Calculated properties

trigonal ZnSbAsO6 [P-31c] | r2SCAN (remark: without LO-TO splitting) | ω_max(Γ): 732 cm-1
tetragonal SmOCl [P4/nmm] | r2SCAN (remark: without LO-TO splitting) | ω_max(Γ): 500 cm-1
orthorhombic HfPd5 [Cmmm] | r2SCAN (remark: without LO-TO splitting) | ω_max(Γ): 201 cm-1
tetragonal Zn3AgRh2 [P4/mmm] | HSE06 (remark: without LO-TO splitting) | ω_max(Γ): 218 cm-1
tetragonal PdAu2Cr [P4/mmm] | HSE12 (remark: without LO-TO splitting) | ω_max(Γ): 203 cm-1
rhombohedral Zn2TeSe [R3m] | r²SCAN+rVV10 (remark: without LO-TO splitting) | ω_max(Γ): 214 cm-1
monoclinic Al2Te3 [Cc], under 0.5 GPa | r2SCAN (remark: without LO-TO splitting) | ω_max(Γ): 361 cm-1
gamma-CuTi, (100) biaxial strain, ε = -1.2% | PET-OMAD-S (machine-learned potential) (remark: without LO-TO splitting) | ω_max(Γ): 308 cm-1
rhombohedral In4HgAs4Te [R3m] | r2SCAN (remark: without LO-TO splitting) | ω_max(Γ): 219 cm-1
orthorhombic Al3InP2Sb2 [Cmm2] | PBEsol (remark: without LO-TO splitting) | ω_max(Γ): 376 cm-1
monoclinic Sc4YLa3S12 [Pm] | MACE-MPA-0 (machine-learned potential) (remark: without LO-TO splitting) | ω_max(Γ): 346 cm-1
monoclinic WMgYNaO6 [P21] | r2SCAN (remark: without LO-TO splitting) | ω_max(Γ): 864 cm-1